First-principles data

1. cubic Sn2La6CO (space group Fm-3m, cubic): r2SCAN meta-GGA colour CIELAB (L*) 73, colour CIELAB (a*) -2, colour CIELAB (b*) -1, colour CIELAB (C*) 3
2. orthorhombic In2AuCuS4 (space group Fmm2, orthorhombic), H_i defect, at the defect's most favorable μ limit: r2SCAN with HSE06 band edges formation energy with Fermi level in mid gap 0.92 eV